Simulation summary

Compound & Space group & Theory & Static relative permittivity \\
\hline
KBi3O6 & R3 & r2SCAN & 23.2 \\